the Co-Zn-Al compound Co₃ZnAl₂ [#123] was studied in DFT-r2SCAN, where its formation energy equals -0.3 eV/atom.
CaCu5-type Fe₅Gd was studied in DFT-r2SCAN, where its formation energy equals 0.0 eV/atom.
PtSnS₂ (platinum tin sulfide) [#7] was studied in r2SCAN+rVV10, where its formation energy equals -0.5 eV/atom.
Within DFT-r2SCAN, TiRuRhGe [F-43m] is found to have a formation energy of -0.7 eV/atom.
La₂Ni₃AgAs₄ (lanthanum nickel silver arsenide) [#115] was studied in DFT-r2SCAN, where its formation energy equals -0.8 eV/atom.
Rb2NiPdCl6 [Fm-3m] was studied in r2SCAN+U, where its formation energy equals -1.4 eV/atom.
Within DFT-r2SCAN, the Ni-Au-Zn compound NiAuZn₆ [#123] is found to have a formation energy of -0.1 eV/atom.
Within DFT (LDA), SnHfSe3 [P21/m] (remark: doubtful: it includes the strain energy of another functional's geometry) is found to have a formation energy of -0.9 eV/atom.
Within DFT-PBEsol, InAlHg₄Sr₂Si₂ [#5] is found to have a formation energy of -0.3 eV/atom.
Sr2ScPt4Al3 [P-4m2] was studied in DFT-r2SCAN, where its formation energy equals -1.1 eV/atom.
KIrSe₂ (potassium iridium selenide) [#164] was studied in DFT-HSE06, where its formation energy equals -0.8 eV/atom.
RbK₃Zn₂H₈ (rubidium potassium zinc hydride) [#164] was studied in DFT-r2SCAN, where its formation energy equals -0.3 eV/atom.